Simulation summary

## CaPdBi3 (Amm2)
r²SCAN+rVV10 results
absolute value of eQV_zz/h at the palladium nucleus: 4.13 MHz
highest NQR transition frequency for Pd: 1.16 MHz

## YPt4In4 (P6_3/mmc)
DFT-r2SCAN results
4d-projected electron count per Y site in the occupied bands: 2.0
occupied Y 4d band center relative to the Fermi level: -2.90 eV
5d-projected electron count per Pt site in the occupied bands: 9.0
occupied Pt 5d band center relative to the Fermi level: -3.35 eV
5s-projected electron count per In site in the occupied bands: 1.1
occupied In 5s band center relative to the Fermi level: -6.24 eV

## thortveitite (Sc2Si2O7) (C2/m), Pb substituting for Sc, 16.7% Pb
DFT-PBEsol results
total spin moment m_s of the cell: 1 μB
maximum local spin moment: 0.151 μB

## NiPd3 (Cmmm)
DFT-r2SCAN results
calculated electronic band gap: 0.00 eV

## YMgZn10 (Pmmm)
DFT-r2SCAN results
real relative permittivity (n² − k²) at 633 nm: -4.6
imaginary permittivity ε″ at 633 nm: 29

## P4/mmm TiAl(001) on Pnnm FeSe2(101)
r²SCAN+rVV10 results
shortest distance across the interface: 2.39 Å
dipole-induced potential shift at the interface: 0.09 eV

## BaMnPuO6 (P-31c)
r²SCAN+U results
absolute value of eQV_zz/h at the manganese nucleus: 9.76 MHz
highest NQR transition frequency for Mn: 2.74 MHz
principal component of the electric field gradient at the oxygen site: 6.71 ×10²¹ V/m²
electric field gradient asymmetry η at the oxygen nucleus: 0.86
absolute value of eQV_zz/h at the oxygen nucleus: 4.15 MHz
highest NQR transition frequency for O: 1.12 MHz

## Bi2Nb3S6 (P63/mcm)
DFT-r2SCAN results
DOS at E_F: 0.34 per eV per atom